Simulation summary

Compound & Space group & Functional & Result \\
\hline
MgCrO₅P & #15 & r2SCAN+U & average Bader charge of Mg 1.77 e; average Bader charge of Cr 1.96 e; average Bader charge of P 3.87 e; average Bader charge of O -1.52 e \\
V2Zn & P21/m & r²SCAN & average Bader charge of V 0.26 e; average Bader charge of Zn -0.52 e \\
MgNb2Co3Bi3 & Cc & r²SCAN & average Bader charge of Mg 1.59 e; average Bader charge of Nb 1.09 e; average Bader charge of Co -0.80 e; average Bader charge of Bi -0.46 e \\
Sr₂BaO₃ & #71 & r²SCAN & average Bader charge of Ba 1.46 e; average Bader charge of Sr 1.54 e; average Bader charge of O -1.51 e \\